Computed values

Q: What does vdW-DF3-opt1 give for NiAs-type scandium monotelluride?
A: The volume is 25 Å³/atom.

Q: What does r2SCAN+rVV10 give for the (2 2 1) surface plane of Ac₃TlO [Pm3̄m, no. 221]?
A: The surface energy is 0.9 J/m2.

Task: estimate the GGA-PBEsol result for ZnRhTe [F4̄3m, no. 216].
Answer: volume 19 Å³/atom

Task: estimate the DFT-LDA result for SrLaPd6Au4 [Immm] (remark: doubtful: it includes the strain energy of another functional's geometry).
Answer: energy of mixing from SrPd3Au2 and LaPd3Au2 in the P6/mmm structure -5.894 meV/atom

Task: estimate the r2SCAN shifted to the HSE06 gap result for TlScS₂ [R3̄m, no. 166].
Answer: refractive index at long wavelengths 2.70, electronic permittivity 7.30, refractive index at 589 nm 2.92, birefringence at long wavelengths 0.111, birefringence at 589 nm 0.140 and onset of direct absorption at 1 per μm 3.12 eV

Q: What does r2SCAN+U give for Tl₂MgCrF₆ [I4/mmm, no. 139]?
A: The site moments (Cr) is 3.15 μB.

Task: estimate the optB86b-vdW result for NbZn₂Mg [P4/mmm, no. 123].
Answer: density of states within about 0.2 eV of the Fermi level 0.465 states/eV per atom and mean Fermi velocity 4.340 10⁵ m/s

Q: What does r2SCAN+rVV10 with HSE06 band edges give for the v_{Pb} defect in altaite (lead telluride) (remark: further charges may be stable)?
A: The transition level above valence band (+2/-2) is 0.04 eV and the transition level below conduction band (+2/-2) is 1.11 eV.

Q: What does r2SCAN+D3(BJ) give for TiSTe [P6̄m2, no. 187] (at 6 GPa)?
A: The density of states within about 0.2 eV of the Fermi level is 0.697 states/eV per atom, the spin polarisation near the Fermi level is 29.26 % and the largest spin moment on one atom is 0.167 μB.

Q: What does r2SCAN meta-GGA give for the (0001) surface plane of ZnPtF₆ [R3̄, no. 148] (outermost layer half a plane of Zn, subsurface 3 F, from the bulk band edges)?
A: The surface ionization energy is 9.6 eV.

Q: What does r2SCAN+rVV10 give for Rb2Y2SnS6 [C2/m]?
A: The mean Bader basin volume (Rb) is 28.3 Å³, the mean Bader basin volume (Y) is 14.4 Å³, the mean Bader basin volume (Sn) is 14.8 Å³ and the mean Bader basin volume (S) is 32.9 Å³.

Task: estimate the r2SCAN meta-GGA result for Sr₃LaTa₃O₁₂ [R3m, no. 160].
Answer: formation energy -3.4 eV/atom